Calculated properties

Compound  Symmetry  System  Method  Remark  Result
Ba3MoO6  C2/m  (100) surface, ending in 2 O over BaMo, from the bulk band edges  r²SCAN  -  surface electron affinity 2.9 eV
Ca2AgGa7  P-4m2  -  r²SCAN  -  states at the Fermi level 0.23 per eV per atom
RbGeF2Cl  P21/m  (010) surface, 9.0 Å film  HISS  -  surface electron affinity 1.7 eV
orthorhombic Ba2YInSe5(100)  Cmc21, No. 36  terminated by Ba2YInSe5 over Ba2YInSe5, from the bulk band edges  r2SCAN+rVV10  -  surface ionization energy 5.1 eV
monoclinic La2SnF8  C2/m, No. 12  Va_F^{0} center, under F-rich conditions, 4i site with fractional coordinates 0.47, 0, 0.22  r²SCAN  Another defect let the crystal relax to a form that is 4 meV per atom lower, so the crystal is unstable at 0 K  formation energy 5.3 eV
hexagonal BaZn3ScGaO7  P63mc, No. 186  -  r²SCAN  -  strongest infrared line 456 cm-1; strongest infrared line's intensity 2193 km/mol; total infrared intensity 8563 km/mol; highest polar longitudinal frequency 686 cm-1
tetragonal Ba2MgIn7(001)  P-4m2, No. 115  terminated by a half layer of Ba over In  r²SCAN  -  mean surface energy 0.74 J/m²; mean tensile surface stress averaged over directions 0.8 N/m
monoclinic ScGaO3  C2/c, No. 15  temperature: 300 K  r²SCAN  -  lattice thermal conductivity (a) 12 W/(m K); lattice thermal conductivity (b) 14 W/(m K); lattice thermal conductivity (c) 19 W/(m K)
monoclinic Li4CoSiO6  C2, No. 5  -  r2SCAN+U  -  net magnetic moment 0.1 μB per atom
B2 HoRh(111) on a cubic Rb2O(111) substrate  -  -  r2SCAN+rVV10  -  shortest distance across 2.21 Å; interface dipole 3.16 eV
hexagonal CrN  P-6m2, No. 187  -  r²SCAN  -  mean spins with what they induce (Cr) 1.73 μB
monoclinic Rb2WO4  C2/m, No. 12  O_i center, in the growth limit that most favours this defect  r2SCAN with HSE06 band edges  -  formation energy with Fermi level in mid gap 1.92 eV
orthorhombic Ba2InP2  Cmc21, No. 36  under biaxial strain of +1.5% in the (001) plane, other dimensions fixed  GGA-PBEsol  doubtful  density of states within about 0.2 eV of the Fermi level 0.330 states/eV per atom
tetragonal Ba5Bi2O2  P4/mmm, No. 123  -  r2SCAN+rVV10  -  field gradient Vzz (O) -1.05 ×10²¹ V/m²; field gradient's asymmetry (O) 0.00; quadrupole coupling size (O) 0.651 MHz; highest NQR line (O) 0.195 MHz
orthorhombic Ca2RuO4(100)  Pbca, No. 61  terminated by O over O and Ca2Ru  r²SCAN  -  surface energy 1.2 J/m²
MgAg2Cu  -  (100)-oriented film, approximately 10 Å in thickness, {110}-oriented in the parent tetragonal frame, palladium in place of the outermost silver  HSE  doubtful: the k-mesh, or the interpolation on it, may be too coarse  work function 4.0 eV
LuHf2ZrN5  Cmc21  (130) surface  r²SCAN  -  surface ionization energy 3.8 eV
monoclinic HfZrTiPd4P4  Pm, No. 6  -  r²SCAN  -  states at the Fermi level 0.12 per eV per atom
Si  -  Ni_i-Ga_Si pair  r²SCAN  -  transition level above valence band (0/-1) 0.34 eV
hexagonal Ni2AgCuIn2  P-6m2, No. 187  -  PET-OMat-S (machine-learned potential)  -  volume 16 Å³ per atom
orthorhombic ordered In0.5Al0.5BP2  Pmm2, No. 25  at 7.5 GPa  r²SCAN  -  lowest optical phonon at the zone centre (negative if imaginary) 84.67 cm⁻¹
rhombohedral Sr6PdPt  R-3, No. 148  -  r²SCAN  -  bulk modulus 19 GPa
Sr4SnTe5  I4/mmm  -  r2SCAN with spin–orbit coupling  The undoped crystal's own electrons and holes change the coefficient by 10 μV/K or more up to 10¹⁸ per cm³ at 900 K, and the second set's often at heavier doping and lower temperature too. Those values hang on the gap, and on giving electrons and holes the same relaxation time. r2SCAN usually makes a gap too narrow. HSE06 gives these bands a gap of 1.07 eV  undoped conductivity over relaxation time (600 K) 0.0017 ×10¹⁸ per Ω m s; undoped conductivity over relaxation time (900 K) 0.048 ×10¹⁸ per Ω m s
monoclinic ZrSe2I2  C2/m, No. 12  -  DFT-LDA  -  volume 31 Å³ per atom
hexagonal Ba3GaN3  P63/m, No. 176  temperature: 300 K  r²SCAN  -  lattice thermal conductivity within one 100 nm grain (a) 1.3 W/(m K); lattice thermal conductivity within one 100 nm grain (b) 1.3 W/(m K); lattice thermal conductivity within one 100 nm grain (c) 2.4 W/(m K)
orthorhombic Ba2PdCuSn4  Amm2, No. 38  -  r²SCAN  -  states at Fermi level with spin-orbit coupling 0.42 per eV per atom
hexagonal ordered ZrSb0.5As0.5  P63/mmc, No. 194  -  r²SCAN  -  states at the Fermi level per eV per atom of its element (Zr 4d) 0.50; states at the Fermi level per eV per atom of its element (Sb 5s) 0.005; states at the Fermi level per eV per atom of its element (Sb 5p) 0.039; states at the Fermi level per eV per atom of its element (As 4s) 0.001; states at the Fermi level per eV per atom of its element (As 4p) 0.024
orthorhombic CuBiHfS4  Imma, No. 74  -  PET-OMat-S (machine-learned potential)  -  lowest optical phonon at the zone centre (negative if imaginary) 38.31 cm⁻¹
cubic VCu  Pm-3m, No. 221  cell parameters taken from VRu  r²SCAN  -  bulk modulus 145 GPa
Sr2ZrRuO6  Fm-3m  -  r²SCAN  -  elastic constant (C11) 353 GPa; elastic constant (C12) 93.1 GPa; elastic constant (C44) 65.4 GPa
Ba3Y2MoO9  Immm  -  r²SCAN  -  electron density of states mass 3.1 m_e; effective density of conduction states at 300 K 1.3e+20 per cm³; distance to the next conduction band 0.05 eV; hole mass 0.82 m_e; hole density of states mass 5.4 m_e; effective density of valence states at 300 K 3.1e+20 per cm³
Ba2SbBr  R-3m  -  r²SCAN  -  volume 43 Å³ per atom